Crystal & Space group & Theory & Cell volume (Z = 2) [Å³] & Volume per atom [Å³] \\
\hline
Ti8CN7 & Cmmm & PBE & 309.1 & 9.660 \\